Ca3MgO4 (space group P4/mmm, #123); DFT (LDA); unit cell volume (Z = 1): 99.24 Å³; volume per atom: 12.41 Å³
antifluorite Mg2Sn (space group Fm-3m, #225); DFT (LDA); unit cell volume: 301.2 Å³; number of atoms in the cell: 12; volume per atom: 25.10 Å³
Y3In3Ga2N8 (space group Cm, #8); SevenNet-0+D3(BJ) (machine-learned potential); unit cell volume (Z = 2): 405.9 Å³
FeThTe (space group F-43m, #216); DFT (r2SCAN); unit cell volume: 273.1 Å³; number of formula units Z: 4; volume per atom: 22.76 Å³
BaAg2TiF8 (space group P2/m, #10); optB88-vdW; unit cell volume (12 atoms): 193.1 Å³
SnPbZr2O6 (space group Pmm2, #25); SevenNet-l3i5 (machine-learned potential); unit cell volume: 151.4 Å³; number of formula units Z: 1; volume per atom: 15.14 Å³
Ni4Ge3Si3 (space group P-6m2, #187); DFT (PBEsol); unit cell volume: 137.4 Å³; number of formula units Z: 1
VNiSi (space group P-62m, #189); DFT (r2SCAN); unit cell volume: 109.7 Å³; number of atoms in the cell: 9